crystal	space group	system	theory	remark	formation energy with Fermi level in mid gap [eV]
ordered MoSe1.5S0.5	P3m1	vanadium incorporated on the Mo sublattice, site 1a at 0 0 0, in the growth that favours it most	r2SCAN+rVV10 with HSE06 band edges	-	-0.09
Cu3 La3 Sb4	I-43d	H_i center, in the growth that favours it most	r2SCAN with HSE06 band edges	-	1.27
ScInTe3	Cmc21	Co on Sc's site, in the growth that favours it most	r2SCAN+rVV10 with HSE06 band edges	-	0.86
antifluorite Na2S	Fm-3m	interstitial Cu, in the growth that favours it most	r2SCAN with HSE06 band edges	-	1.53
Ge3 Mg2 O8	C2/m	Li_Mg center, in the growth that favours it most	r2SCAN with HSE06 band edges	further charges may be stable	0.60
barite (barium sulphate)	-	O_i center, in the growth that favours it most	r2SCAN with HSE06 band edges	-	2.35
P2TeS6	R3	Cl on S's site, site 9b at -0.01 0.31 0.97, in the growth that favours it most	r2SCAN+rVV10 with HSE06 band edges	-	0.90
tetragonal silicon(IV) sulfide	I-42d	Co_Si center, in the growth that favours it most	r2SCAN with HSE06 band edges	-	1.26
germanium(II) sulfide	P21/m	P_S center, in the growth that favours it most	r2SCAN+rVV10 with HSE06 band edges	The perfect crystal gains by a distortion that a defect or a carrier set off in another calculation, so it is probably unstable at 0 K, and these numbers are for the undistorted form	0.37
Ba2 O6 Se1 Sr1	Fm-3m	K_Ba center, in the growth that favours it most	r2SCAN with HSE06 band edges	further charges may be stable	0.29
Ba2 F10 Mg3	C2/m	Mg_i center, in the growth that favours it most	r2SCAN with HSE06 band edges	further charges may be stable	-2.10
Al2Ag2Se3S	No. 5	Ce-for-Ag substitution, in the growth environment that most promotes this defect	r2SCAN with HSE06 band edges	-	2.32
BaGeSiS4	P21/m	N on S's site, site 4f at 0.29 0.5 0.59, in the growth that favours it most	r2SCAN+rVV10 with HSE06 band edges	-	1.94
ordered Cd0.5Zn0.5Se	Pmn21	Cd_i center, in the growth that favours it most	r2SCAN+rVV10 with HSE06 band edges	further charges may be stable	1.29
Mg2 O3 Zn1	P-3m1	O_i center, in the growth that favours it most	r2SCAN with HSE06 band edges	-	3.46
CuInTe2	I-42d	interstitial In, in the growth that favours it most	r2SCAN+rVV10 with HSE06 band edges	-	2.71
MgCdZn2Te4	I-42m	Mg on Zn's site, in the growth that favours it most	r2SCAN+rVV10 with HSE06 band edges	-	-0.02
chalcopyrite cadmium germanium diarsenide	-	Vac_Cd center, in the growth that favours it most	r2SCAN+rVV10 with HSE06 band edges	-	1.46
rubidium phosphinate	Pnma	Cl_O center, in equilibrium with the phases into which the crystal would decompose	r2SCAN with HSE06 band edges	further charges may be stable	2.35
ordered ZnTe0.75Se0.25	P-43m	Al_Zn center, in the growth that favours it most	r2SCAN+rVV10 with HSE06 band edges	further charges may be stable	0.29
Ag2 Ba1 S2	P-3m1	Sr_Ag center, in the growth that favours it most	r2SCAN with HSE06 band edges	-	1.44
In2S3	R-3c	interstitial H, in the growth that favours it most	r2SCAN with HSE06 band edges	-	0.29
ordered BaSe0.5S0.5	R-3m	N_S center, in the growth that favours it most	r2SCAN+rVV10 with HSE06 band edges	-	1.66
Mg3TeO6	R3	interstitial Mg, in the growth that favours it most	r2SCAN with HSE06 band edges	further charges may be stable	1.57
tetragonal zirconium(IV) oxide	-	Al_Zr center, in the growth that favours it most	r2SCAN with HSE06 band edges	-	0.76
Al2 Ga1 P3	Cc	Al_Ga center, in the growth that favours it most	r2SCAN with HSE06 band edges	-	-0.01
beta-Zn2P2O7	C2/m	interstitial Li, in the growth that favours it most	r2SCAN with HSE06 band edges	further charges may be stable	0.91
MgGa2GeN4	I-42m	Ga on Ge's site, in the growth that favours it most	r2SCAN with HSE06 band edges	further charges may be stable	0.98
Ge1 O6 Ta2	Cc	Ta_Ge center, in the growth that favours it most	r2SCAN with HSE06 band edges	-	2.98
Na1 P1 Zn1	P4/nmm	Vac_Zn center, in the growth that favours it most	r2SCAN with HSE06 band edges	-	0.32
Bi2 Mg4 O9	P-3c1	Cl_O center, site 12g at 0.03 0.37 0.92, in equilibrium with the phases into which the crystal would decompose	r2SCAN with HSE06 band edges	further charges may be stable	2.36
Hf2 N2 S1	Immm	Dy_Hf center, in the growth that favours it most	r2SCAN with HSE06 band edges	-	0.74